Simulation summary

Q: What does DFT-PBEsol give for AgMn<sub>2</sub>GaSe<sub>4</sub> [I-42m, tetragonal] (remark: not the ground state)?
A: The bulk modulus B<sub>0</sub> is 59 GPa.

Task: estimate the DFT-HSE06 result for Cd3Al2P4 [C2/c].
Answer: calculated lowest direct bandgap 1.829 eV